{"formula": "Mg2Hg2ZnS5", "sg": "R3m", "xc": "MACE-MPA-0 (machine-learned potential)", "conventional cell volume (hexagonal axes) [Å³]": 724.4, "number of formula units Z": 3}
{"formula": "Au3IrOF4", "sg": "P-1", "xc": "r²SCAN+rVV10", "cell volume [Å³]": 261.2, "number of formula units Z": 2, "volume per atom [Å³]": 14.51}
{"formula": "Ca2ZnSn", "sg": "Amm2", "xc": "DFT-LDA", "remark": "doubtful: it relaxed to a cell whose proportions differ from the given one's by over 8%", "volume of the unit cell (Z = 2) [Å³]": 205.7}
{"formula": "triclinic tungstia", "xc": "r²SCAN+U", "unit cell volume [Å³]": 426.6, "number of formula units Z": 8}
{"formula": "Ni6SbSe2", "sg": "I4mm", "xc": "DFT (r2SCAN)", "unit cell volume [Å³]": 250.4, "number of formula units Z": 2}
{"formula": "YHfPt4Ga2", "sg": "P-6m2", "xc": "DFT (r2SCAN)", "volume of the unit cell [Å³]": 143.0, "number of atoms in the cell": 8}
{"formula": "YRhC2", "sg": "Amm2", "xc": "DFT (PBEsol)", "unit cell volume (8 atoms) [Å³]": 103.8, "volume per atom [Å³]": 12.97}
{"formula": "SrLaAg2Si2", "sg": "P-3m1", "xc": "DFT (r2SCAN)", "cell volume (6 atoms) [Å³]": 146.5}